DFT results

sodium thallium mercury fluoride (Na₂TlHgF₈) (space group P-1) was studied in DFT-r2SCAN, where its EFG tensor eigenvalue V_zz for Na equals 0.36 ×10²¹ V/m², its asymmetry parameter of the electric field gradient at Na equals 0.64, its absolute value of eQV_zz/h at the sodium nucleus equals 0.897 MHz, its frequency of the uppermost Na NQR line equals 0.478 MHz, its EFG tensor eigenvalue V_zz for Tl equals 39.0 ×10²¹ V/m² and its asymmetry parameter of the electric field gradient at Tl equals 0.59.